Within r2SCAN, Ti$_4$Pd$_5$Cu (space group P4/mmm) is found to have a field gradient Vzz (Cu) of 5.27 ×10²¹ V/m², a field gradient's asymmetry (Cu) of 0.00, a quadrupole coupling size (Cu) of 28.0 MHz and a highest NQR line (Cu) of 14.0 MHz.
Within Stillinger-Weber (force field), Zn8Se3Te5 (space group P3m1) is found to have a shear modulus (Hill average) of 29.50 GPa, a Young's modulus (Hill average) of 77.85 GPa, an elastic constant C11 of 118.9 GPa, an elastic constant C12 of 57.61 GPa, an elastic constant C13 of 46.41 GPa and an elastic constant C33 of 110.4 GPa.